{"formula": "WRhCoCu", "sg": "F4̄3m, #216", "case": "with the lattice vectors of NbRhCoCu", "xc": "r2SCAN-L", "net moment [μB/atom]": 0.28}
{"formula": "CaLaGdCu₆", "sg": "P6/mmm, #191", "xc": "PBEsol", "net moment [μB/atom]": 0.81}
{"formula": "Na₂AgCrBr₆", "sg": "R3, #146", "xc": "r2SCAN+U+rVV10", "net moment [μB/atom]": 0.30}
{"formula": "Zr₂NiIr₂CuAl₂", "sg": "P4̄m2, #115", "xc": "r2SCAN", "net moment [μB/atom]": 0.00}
{"formula": "TiNbGe", "sg": "P4/nmm", "xc": "r2SCAN", "net moment [μB/atom]": 0.00}
{"formula": "Ba₅PuN₄H₂", "sg": "Amm2, #38", "xc": "r2SCAN", "net moment [μB/atom]": 0.33}
{"formula": "Cd₂Mn₃O₈ (110) surface", "sg": "C2/m, #12", "case": "5.0 Å thick film", "xc": "HISS", "remark": "not the ground state", "net moment [μB/atom]": 0.69}
{"formula": "chalcopyrite CuAlS2", "sg": "I-42d", "xc": "r2SCAN", "net moment [μB/atom]": 0.00}